Calculated properties

Compound & Symmetry & System & Method & Calculated gap at face [eV] \\
\hline
Rb2BiMoO4(PO4) & Ibca & (0 0 1) slab, terminated by 2 O, with Mo beneath & r2SCAN & 3.88 \\
Rb2Se2(10-10) slab & P-62m & Rb-terminated, with 2 Se, Rb and Rb2Se2 beneath & r2SCAN+rVV10 & 0.61 \\
RbBaTaS4(1 0 0) slab & Pnma & Rb-terminated, with 2 S, S, Ta and BaS beneath & r2SCAN+rVV10 & 2.36 \\
La3AlCrS7(1 0 -1) slab & P21 & terminated by 0.5 S (out of LaS), with a half-occupied layer of Cr, S, S, LaS0.5 (out of LaS) and LaS beneath & r2SCAN & 0.56 \\
chalcopyrite In0.5Ga0.5As(1 0 1) slab & - & terminated by a half-occupied layer of As, with In beneath & r2SCAN+rVV10 & 0.51 \\
Ca3Zr2O7(5 1 1) slab & Cmcm & terminated by 5 O, with 2 O beneath & r2SCAN & 3.14 \\
BiCoO(AsO4) & P-1 & (0 1 0) slab, terminated by a half-occupied layer of O, with Co beneath & r2SCAN+U & 2.97 \\
Na3YBr6 & P21/c & (010) surface, ending in half a plane of Br over half a plane of Br, Na, Br, NaY, Br, Na, 2 Br, 2 Br and Na & r2SCAN+rVV10 & 4.58 \\
Mg2Sn3O8(21-30) slab & P63mc & O-terminated, with a half-occupied layer of O and Sn2O2 beneath & r2SCAN & 1.79 \\
Sr5As4(1 1 0) slab & Cmce & terminated by a half-occupied layer of Sr, with Sr and As beneath & r2SCAN+rVV10 & 0.67 \\
SrZnV2O7(1 0 -1) slab & P21/c & O-terminated, with ZnO and VO beneath & r2SCAN & 3.20 \\
GdOCl(0 0 1) slab & P4/nmm & Cl-terminated, with Gd beneath & r2SCAN & 4.44 \\
glaserite-type Cs3NaMo2O8(11-20) slab & - & terminated by 2 O, with Cs3NaMo2O4 beneath & r2SCAN & 4.64 \\
KBaAsO4 & Pnma & (210) surface, ending in O over O & r2SCAN & 4.55 \\
Ca2PtRhO6 & C2/m & (010) surface, ending in Ca2PtRhO6 over Ca2PtRhO6 & r2SCAN & 0.00 \\